First-principles data

formula & symmetry & case & measured & method & remark & magnetic moment per atom [Bohr magnetons per atom] \\
\hline
S5 Se1 V3 & No. 156 & - & - & DFT (LDA) & - & 0.2 \\
indium boride (In$_{6}$B) & No. 1 & - & - & DFT (r2SCAN) & - & 0.0 \\
NbCo2Sn & Fm-3m & - & saturation moment per atom = 0.172 μB & DFT (LDA) & - & 0.4 \\
CoNi$_{14}$Zn intermetallic & No. 38 & - & - & DFT (r2SCAN) & - & 0.7 \\
manganese protactinium bromide (MnPa$_{6}$Br$_{15}$) & No. 229 & - & - & r²SCAN+U+rVV10 & - & 0.3 \\
Ba1 Ga2 Se6 Si1 & No. 1 & - & - & hybrid DFT (HSE06) & - & 0.0 \\
Ce1 Cu1 Ge1 H1 & No. 164 & - & - & hybrid DFT (HSE06) & - & 0.0 \\
GdAgW2O8 & C2/m & - & - & DFT (r2SCAN) & - & 0.6 \\
rhombohedral CsNbWN4 & No. 166 & - & - & r²SCAN+rVV10 & - & 0.0 \\
C1 Cu1 O5 Sr2 & No. 87 & - & - & DFT (r2SCAN) & - & 0.0 \\
platinum gallium germanide (Pt$_{2}$GaGe$_{3}$) & No. 115 & - & - & DFT (r2SCAN) & - & 0.0 \\
LiInGeO4 & Pnma & - & - & DFT (r2SCAN) & - & 0.0 \\
CrPt9Au2 & P4/mmm & on the lattice of CrPt9Cu2 & - & hybrid DFT (HSE06) & - & 0.4 \\
Br1 Co1 Te1 & No. 59 & two-dimensional structure, 1L & - & hybrid DFT (HSE06) & - & 0.1 \\
Hg1 S2 Se2 Y2 & No. 164 & - & - & r²SCAN+rVV10 & - & 0.0 \\
SrNbWO6 & P4mm & - & - & DFT (r2SCAN) & the magnetic order is undecided & 0.0 \\
HfTi3C2 & R-3m & - & - & DFT (r2SCAN) & - & 0.0 \\
As4 P1 Rh5 & No. 62 & - & - & r²SCAN+rVV10 & - & 0.0 \\
N2 Po1 Zr2 & No. 194 & - & - & hybrid DFT (HSE06) & - & 0.0 \\
vanadyl arsenate & No. 85 & - & - & r²SCAN+U & - & 0.0 \\
gadolinium manganite & No. 62 & - & - & B3LYP & - & 0.6 \\
Be2 C1 N2 O1 & No. 26 & - & - & r²SCAN+rVV10 & - & 0.0 \\
Fe$_{5}$Co$_{2}$Ni$_{5}$ intermetallic & No. 12 & - & - & optPBE-vdW & - & 1.6 \\
tungsten molybdenum manganese boride (WMo$_{2}$MnB$_{4}$) & No. 44 & - & - & DFT (r2SCAN) & - & 0.0 \\